Formula	Space group	Theory	Result
rhombohedral Li-Pd-Sn compound Li<sub>2</sub>Pd<sub>3</sub>Sn<sub>2</sub>	R3m	r²SCAN+rVV10	unit cell volume (hexagonal axes, 21 atoms) 354.7 Å³; volume per atom 16.89 Å³
hexagonal titanium cobalt germanide TiCo<sub>6</sub>Ge<sub>6</sub>	P6/mmm	r2SCAN	unit cell volume (13 atoms) 163.7 Å³
orthorhombic CsBr<sub>4</sub>Cl	Cmcm	r²SCAN+rVV10	unit cell volume (Z = 4) 864.0 Å³; volume per atom 36.00 Å³
orthorhombic zinc beryllium telluride ZnBeTe<sub>2</sub>	Pmc2<sub>1</sub>	r²SCAN+rVV10	unit cell volume (8 atoms) 201.3 Å³
tetragonal sodium scandium hafnium oxide NaScHf<sub>2</sub>O<sub>6</sub>	I-42m	MACE-MPA-0+D3(BJ) (machine-learned potential)	unit cell volume 246.9 Å³; number of formula units Z 2
cubic lanthanum scandium aluminum oxide La<sub>3</sub>ScAl<sub>4</sub>O<sub>12</sub>	Im-3m	PBEsol	unit cell volume 416.2 Å³; number of formula units Z 2
Hg3SSe2	Imm2	Stillinger-Weber (force field)	unit cell volume (12 atoms) 325.1 Å³; volume per atom 27.09 Å³
trigonal In<sub>4</sub>SeS<sub>3</sub>	P3m1	PET-OMat-S+D3(BJ) (machine-learned potential)	unit cell volume 216.9 Å³; number of formula units Z 1